{"formula": "Ba2Ag2S3", "sg": "C2/m", "xc": "r2SCAN+rVV10", "electron density of states mass [m_e]": 0.36, "effective density of conduction states at 300 K [per cm³]": 5.3e+18, "distance to the next conduction band [eV]": 0.65, "hole mass [m_e]": 0.86, "hole density of states mass [m_e]": 1.7, "effective density of valence states at 300 K [per cm³]": 5.5e+19}
{"formula": "C13H15N3O8", "sg": "P-1", "xc": "r2SCAN+rVV10", "electron density of states mass [m_e]": 12, "effective density of conduction states at 300 K [per cm³]": 1e+21, "distance to the next conduction band [eV]": 0.02, "hole mass [m_e]": 8.1, "hole density of states mass [m_e]": 6.6, "effective density of valence states at 300 K [per cm³]": 4.2e+20}